PtSbTe (P213) by r²SCAN, from the optical spectrum → plasma energy of the free electrons 3.97 eV
LuBN (No. 63), wavelength: 633, thickness: 10 by PBE, from the optical spectrum → plasma energy of the free electrons 4.81 eV
Hf₂Al₃ (No. 43) by r²SCAN, from the optical spectrum → plasma energy of the free electrons 3.43 eV
ScHfN₂ (No. 166) by r²SCAN, from the optical spectrum → plasma energy of the free electrons 6.78 eV
MgPtGa (No. 216), wavelength: 633, thickness: 10 by PBEsol, from the optical spectrum → plasma energy of the free electrons 7.21 eV
BaPdO₂ (No. 123) by r²SCAN, from the optical spectrum → plasma energy of the free electrons 2.89 eV
ScNiP (No. 187) by r²SCAN, from the optical spectrum → plasma energy of the free electrons 4.42 eV
YThSbTe (No. 123) by r²SCAN, from the optical spectrum → plasma energy of the free electrons 4.93 eV